At the DFT (r2SCAN) level, Fe3GeN [P-4m2] shows a 2p-projected electron count per N site in the occupied bands of 4.3 and an EF-referenced center of mass of the occupied N 2p partial DOS of -6.64 eV. According to r2SCAN+rVV10, Ag3NbTe2S2 [Cmm2] has a 4d-projected electron count per Ag site in the occupied bands of 9.8, a DOS-weighted average of E − E_VBM over occupied Ag 4d states of -4.28 eV, a 4d-projected electron count per Nb site in the occupied bands of 4.1, a DOS-weighted average of E − E_VBM over occupied Nb 4d states of -3.21 eV, a 5s-projected electron count per Te site in the occupied bands of 1.8 and a DOS-weighted average of E − E_VBM over occupied Te 5s states of -11.21 eV.